First-principles data

Hf$_{2}$ON$_{2}$ in C2/m; r²SCAN; mean Bader basin volume (Hf): 10.4 Å³; mean Bader basin volume (O): 12.3 Å³; mean Bader basin volume (N): 13.0 Å³
hexagonal Ti$_{3}$Sn; PBEsol; volume: 17.4 Å³ per atom
Pd7Cu2 in C2/m; EAM (force field); lowest optical phonon at the zone centre (negative if imaginary): 102.8 cm⁻¹
In (indium) in R-3m; r²SCAN; states at the Fermi level per eV per atom of its element (In 5s): 0.13; states at the Fermi level per eV per atom of its element (In 5p): 0.32
Ca2Ag3Cl8 in C2/m; r2SCAN+rVV10; nearest neighbours (Ag–Cl): 2.57 Å; nearest neighbours (Ca–Cl): 2.68 Å
AlN (aluminum nitride), (Li$_{\mathrm{Al}}$ + Y$_{\mathrm{Al}}$) complex; PBE0 (remark: the host may rearrange around Li_Al–Y_Al(+2)); binding energy (positive if they attract) (Li_Al(+1) + Y_Al(+1) → Li_Al–Y_Al(+2)): 0.93 eV
BaInNbO$_{5}$ in C2/c; r²SCAN; distance to the next valence band: 0.18 eV
MnPt$_{4}$ in I4/m; r2SCAN + SOC; magnetic anisotropy constant: 3.72 MJ/m³; magnetic anisotropy energy: 1.8 meV per magnetic atom
Bi$_{2}$(SeO$_{4}$)(TeO$_{3}$)$_{2}$ in C2/c; r²SCAN; energy above hull: 21 meV/atom; cohesive energy: 3.79 eV/atom; density: 6.49 g/cm³; formation energy with spin-orbit coupling: -1.042 eV/atom [experiment: density 6.807 g/cm³ (calculated from unit cell, X-ray)]
CdZn$_{2}$WN$_{4}$ in Pmn2$_{1}$; HSE06; computed band gap: 3.06 eV
C6H10O5 in C2; r2SCAN+rVV10; electrons per atom (filled shells, C 2p): 2.5; band centre from the valence band top (filled shells, C 2p): -5.15 eV; electrons per atom (filled shells, H 1s): 0.6; band centre from the valence band top (filled shells, H 1s): -5.20 eV; electrons per atom (filled shells, O 2p): 4.6; band centre from the valence band top (filled shells, O 2p): -3.95 eV
RbPuTe$_{2}$ in P6$_{3}$/mmc; r2SCAN+rVV10; electron mass (in the ab plane): 6.7 m_e